Simulation summary

Task: estimate the r2SCAN+rVV10 result for Sr2CaBi2 (P-3m1, #164) (at 600 K).
Answer: frequency at which the normalised accumulated lattice thermal conductivity for 100 nm crystallites reaches 50% 36 1/cm and frequency at which the normalised accumulated lattice thermal conductivity for 100 nm crystallites reaches 90% 124 1/cm

Task: estimate the DFT (r2SCAN) result for aluminum niobate (P2/c, #13) (at 300 K).
Answer: frequency at which the normalised accumulated lattice thermal conductivity for 100 nm crystallites reaches 50% 137 1/cm and frequency at which the normalised accumulated lattice thermal conductivity for 100 nm crystallites reaches 90% 381 1/cm

Task: estimate the DFT (r2SCAN) result for scheelite-type NaIO4 (I41/a) (at 300 K).
Answer: frequency at which the normalised accumulated lattice thermal conductivity for 100 nm crystallites reaches 50% 56 1/cm and frequency at which the normalised accumulated lattice thermal conductivity for 100 nm crystallites reaches 90% 254 1/cm

Q: What does r2SCAN+rVV10 give for RaFe2Se4 (I4/m, #87) (at 300 K)?
A: The frequency at which the normalised accumulated lattice thermal conductivity for 100 nm crystallites reaches 50% is 87 1/cm and the frequency at which the normalised accumulated lattice thermal conductivity for 100 nm crystallites reaches 90% is 275 1/cm.

Task: estimate the DFT (r2SCAN) result for Mg6Ge2Si (Immm, #71) (at 600 K).
Answer: frequency at which the normalised accumulated lattice thermal conductivity for 100 nm crystallites reaches 50% 95 1/cm and frequency at which the normalised accumulated lattice thermal conductivity for 100 nm crystallites reaches 90% 223 1/cm

Q: What does DFT (r2SCAN) give for CaCuN (P42/mmc) (at 600 K)?
A: The frequency at which the normalised accumulated lattice thermal conductivity for 100 nm crystallites reaches 50% is 129 1/cm and the frequency at which the normalised accumulated lattice thermal conductivity for 100 nm crystallites reaches 90% is 244 1/cm.

Task: estimate the r2SCAN+U result for TiTaO4 (I41md, #109) (at 600 K).
Answer: frequency at which the normalised accumulated lattice thermal conductivity for 100 nm crystallites reaches 50% 79 1/cm and frequency at which the normalised accumulated lattice thermal conductivity for 100 nm crystallites reaches 90% 293 1/cm

Task: estimate the r2SCAN+rVV10 result for Ba3FeUS6 (R-3c, #167) (at 300 K).
Answer: frequency at which the normalised accumulated lattice thermal conductivity for 100 nm crystallites reaches 50% 43 1/cm and frequency at which the normalised accumulated lattice thermal conductivity for 100 nm crystallites reaches 90% 135 1/cm

Q: What does DFT (r2SCAN) give for Cu3TaTeSe3 (R3m, #160) (at 600 K)?
A: The frequency at which the normalised accumulated lattice thermal conductivity for 100 nm crystallites reaches 50% is 36 1/cm and the frequency at which the normalised accumulated lattice thermal conductivity for 100 nm crystallites reaches 90% is 63 1/cm.

Q: What does DFT (r2SCAN) give for LaNiIO6 (P312, #149) (at 300 K)?
A: The frequency at which the normalised accumulated lattice thermal conductivity for 100 nm crystallites reaches 50% is 75 1/cm and the frequency at which the normalised accumulated lattice thermal conductivity for 100 nm crystallites reaches 90% is 229 1/cm.

Q: What does DFT (r2SCAN) give for BiCuO3 (P21/c, #14) (at 300 K)?
A: The frequency at which the normalised accumulated lattice thermal conductivity for 100 nm crystallites reaches 50% is 49 1/cm and the frequency at which the normalised accumulated lattice thermal conductivity for 100 nm crystallites reaches 90% is 216 1/cm.

Q: What does r2SCAN+U give for CaCu3Fe2Sb2O12 (Pn-3) (at 600 K)?
A: The frequency at which the normalised accumulated lattice thermal conductivity for 100 nm crystallites reaches 50% is 84 1/cm and the frequency at which the normalised accumulated lattice thermal conductivity for 100 nm crystallites reaches 90% is 205 1/cm.

Q: What does DFT (r2SCAN) give for hexagonal yttrium phosphate (at 300 K)?
A: The frequency at which the normalised accumulated lattice thermal conductivity for 100 nm crystallites reaches 50% is 77 1/cm and the frequency at which the normalised accumulated lattice thermal conductivity for 100 nm crystallites reaches 90% is 242 1/cm.

Q: What does r2SCAN+rVV10 give for BiScSe3 (R3m, #160) (at 300 K)?
A: The frequency at which the normalised accumulated lattice thermal conductivity for 100 nm crystallites reaches 50% is 52 1/cm and the frequency at which the normalised accumulated lattice thermal conductivity for 100 nm crystallites reaches 90% is 101 1/cm.

Q: What does r2SCAN+U give for iron(III) tantalate (Pbcn, #60) (at 600 K)?
A: The frequency at which the normalised accumulated lattice thermal conductivity for 100 nm crystallites reaches 50% is 83 1/cm and the frequency at which the normalised accumulated lattice thermal conductivity for 100 nm crystallites reaches 90% is 316 1/cm.

Q: What does DFT (r2SCAN) give for CdAl2SeS3 (P1, #1) (at 600 K)?
A: The frequency at which the normalised accumulated lattice thermal conductivity for 100 nm crystallites reaches 50% is 44 1/cm and the frequency at which the normalised accumulated lattice thermal conductivity for 100 nm crystallites reaches 90% is 120 1/cm.

Q: What does r2SCAN+U give for BiCoIrO6 (P42nm) (at 600 K)?
A: The frequency at which the normalised accumulated lattice thermal conductivity for 100 nm crystallites reaches 50% is 72 1/cm and the frequency at which the normalised accumulated lattice thermal conductivity for 100 nm crystallites reaches 90% is 167 1/cm.

Q: What does r2SCAN+U give for hexagonal lithium manganese borate (at 300 K)?
A: The frequency at which the normalised accumulated lattice thermal conductivity for 100 nm crystallites reaches 50% is 95 1/cm and the frequency at which the normalised accumulated lattice thermal conductivity for 100 nm crystallites reaches 90% is 226 1/cm.

Task: estimate the r2SCAN+rVV10 result for PaOI2 (R3m, #160) (at 600 K).
Answer: frequency at which the normalised accumulated lattice thermal conductivity for 100 nm crystallites reaches 50% 60 1/cm and frequency at which the normalised accumulated lattice thermal conductivity for 100 nm crystallites reaches 90% 125 1/cm

Task: estimate the r2SCAN+rVV10 result for Ag2InGaTe4 (I-4, #82) (at 300 K).
Answer: frequency at which the normalised accumulated lattice thermal conductivity for 100 nm crystallites reaches 50% 30 1/cm and frequency at which the normalised accumulated lattice thermal conductivity for 100 nm crystallites reaches 90% 75 1/cm

Task: estimate the DFT (r2SCAN) result for BaCu(PO4)F (P212121, #19) (at 600 K).
Answer: frequency at which the normalised accumulated lattice thermal conductivity for 100 nm crystallites reaches 50% 47 1/cm and frequency at which the normalised accumulated lattice thermal conductivity for 100 nm crystallites reaches 90% 186 1/cm

Task: estimate the DFT (r2SCAN) result for Ga4B6O15 (R3, #146) (at 300 K).
Answer: frequency at which the normalised accumulated lattice thermal conductivity for 100 nm crystallites reaches 50% 79 1/cm and frequency at which the normalised accumulated lattice thermal conductivity for 100 nm crystallites reaches 90% 176 1/cm

Task: estimate the DFT (r2SCAN) result for barium calcium tungstate (C2/m, #12) (at 300 K).
Answer: frequency at which the normalised accumulated lattice thermal conductivity for 100 nm crystallites reaches 50% 115 1/cm and frequency at which the normalised accumulated lattice thermal conductivity for 100 nm crystallites reaches 90% 373 1/cm

Q: What does DFT (r2SCAN) give for Y3MnInS7 (P63) (at 300 K)?
A: The frequency at which the normalised accumulated lattice thermal conductivity for 100 nm crystallites reaches 50% is 42 1/cm and the frequency at which the normalised accumulated lattice thermal conductivity for 100 nm crystallites reaches 90% is 130 1/cm.

Task: estimate the DFT (r2SCAN) result for Al8C3N4 (R-3m, #166) (at 300 K).
Answer: frequency at which the normalised accumulated lattice thermal conductivity for 100 nm crystallites reaches 50% 227 1/cm and frequency at which the normalised accumulated lattice thermal conductivity for 100 nm crystallites reaches 90% 384 1/cm

Q: What does DFT (r2SCAN) give for SrCaSi (Pnma, #62) (at 300 K)?
A: The frequency at which the normalised accumulated lattice thermal conductivity for 100 nm crystallites reaches 50% is 56 1/cm and the frequency at which the normalised accumulated lattice thermal conductivity for 100 nm crystallites reaches 90% is 179 1/cm.

Task: estimate the r2SCAN+rVV10 result for K4CdP2 (R-3m, #166) (at 300 K).
Answer: frequency at which the normalised accumulated lattice thermal conductivity for 100 nm crystallites reaches 50% 39 1/cm and frequency at which the normalised accumulated lattice thermal conductivity for 100 nm crystallites reaches 90% 113 1/cm

Q: What does r2SCAN+rVV10 give for ZnAl2TeSe3 (P1, #1) (at 600 K)?
A: The frequency at which the normalised accumulated lattice thermal conductivity for 100 nm crystallites reaches 50% is 48 1/cm and the frequency at which the normalised accumulated lattice thermal conductivity for 100 nm crystallites reaches 90% is 93 1/cm.

Task: estimate the DFT (r2SCAN) result for lanthanum tantalate (P2/c, #13) (at 300 K).
Answer: frequency at which the normalised accumulated lattice thermal conductivity for 100 nm crystallites reaches 50% 82 1/cm and frequency at which the normalised accumulated lattice thermal conductivity for 100 nm crystallites reaches 90% 349 1/cm

Task: estimate the DFT (r2SCAN) result for Zn2PtO4 (P4322) (at 300 K).
Answer: frequency at which the normalised accumulated lattice thermal conductivity for 100 nm crystallites reaches 50% 67 1/cm and frequency at which the normalised accumulated lattice thermal conductivity for 100 nm crystallites reaches 90% 129 1/cm

Q: What does DFT (r2SCAN) give for monoclinic strontium metaniobate (at 300 K)?
A: The frequency at which the normalised accumulated lattice thermal conductivity for 100 nm crystallites reaches 50% is 76 1/cm and the frequency at which the normalised accumulated lattice thermal conductivity for 100 nm crystallites reaches 90% is 229 1/cm.

Task: estimate the r2SCAN+rVV10 result for germanium antimonide (C2/m, #12) (at 600 K).
Answer: frequency at which the normalised accumulated lattice thermal conductivity for 100 nm crystallites reaches 50% 47 1/cm and frequency at which the normalised accumulated lattice thermal conductivity for 100 nm crystallites reaches 90% 82 1/cm